Calculated properties

DFT-r2SCAN predicts that BiNbO4 (P-1) has a magnetic moment of 0.00 μB/formula unit.
DFT-r2SCAN gives tetragonal NaPt$_{4}$Ga$_{2}$ (No. 136) a magnetic moment of 0.00 μB/formula unit.
DFT-r2SCAN predicts that triclinic BaGe$_{7}$P$_{10}$ (No. 1) has a magnetic moment per formula unit of 0.00 μB.
DFT (LDA) gives tetragonal BaCrNiAs$_{2}$ (No. 119) a total magnetization per formula unit of 1.94 μB.
DFT-r2SCAN predicts that tetragonal HfTaN$_{2}$ (No. 123) has a magnetic moment of 0.00 μB per formula unit.
r2SCAN+U gives trigonal Mn$_{4}$Ta$_{2}$O$_{9}$ (No. 165) a magnetic moment of 0.00 μB per formula unit.
DFT-HSE06 predicts that orthorhombic Ca$_{2}$BiO$_{2}$(AsO$_{4}$) (No. 36) has a magnetic moment of 0.00 μB/formula unit.
DFT-r2SCAN predicts that orthorhombic silicon monoselenide (SiSe) (No. 53) has a total spin moment of 0.00 μB per formula unit.
HSE12 gives hexagonal TiCu$_{2}$ (No. 194) (remark: another spin order may be lower) a net magnetic moment of 2.16 μB per formula unit.
DFT-r2SCAN gives cubic Mg$_{8}$Pt$_{4}$B (No. 227) a total spin moment per formula unit of 0.00 μB.
DFT-r2SCAN predicts that tetragonal YOCl (P4/nmm) has a magnetic moment of 0.00 μB per formula unit.
DFT-r2SCAN gives yavapaiite-type BaHf(PO$_{4}$)$_{2}$ a net moment per formula unit of 0.00 μB.
DFT-r2SCAN predicts that tetragonal potassium tetrabromopalladate(II) (K$_{2}$PdBr$_{4}$) (No. 123) has a net magnetic moment of 0.00 μB per formula unit.
DFT-r2SCAN gives L10 NiCu a net magnetic moment of 0.4 μB/formula unit.
DFT-r2SCAN gives tetragonal YCu$_{2}$C$_{2}$ (No. 139) a magnetic moment of 0.00 μB/formula unit.
DFT-r2SCAN predicts that rhombohedral Cs$_{3}$YF$_{6}$ (No. 167) has a total spin moment of 0.00 μB/formula unit.
DFT-PBEsol gives monoclinic molybdenum sesquisulfide (Mo$_{2}$S$_{3}$) (No. 11) a magnetic moment of 0.00 μB/formula unit.
DFT (LDA) gives FePb (P6/mmm) (remark: another spin order may be lower) a net magnetic moment of 1.78 μB/formula unit.
DFT-HSE06 gives hexagonal lanthanum heptatantalate (LaTa$_{7}$O$_{19}$) (No. 188) a total spin moment of 0.00 μB/formula unit.
DFT-r2SCAN gives monoclinic K$_{2}$Fe$_{3}$SnF$_{12}$ (No. 12) (remark: another spin order may be lower) a magnetic moment of 4.0 μB per formula unit.
r2SCAN+rVV10 predicts that trigonal CsPtIr$_{2}$Te$_{6}$ (No. 162) has a magnetic moment of 0.00 μB per formula unit.
DFT-r2SCAN predicts that monoclinic FeCo$_{2}$Pt$_{8}$ (No. 12) has a magnetic moment of 10.28 μB per formula unit.
DFT-r2SCAN gives orthorhombic SmRhBi (No. 62) (remark: 4f moments left out) a total magnetization per formula unit of 0.00 μB.
DFT-r2SCAN gives monoclinic Li$_{5}$NiO$_{4}$ (No. 12) a net magnetic moment of 0.00 μB/formula unit.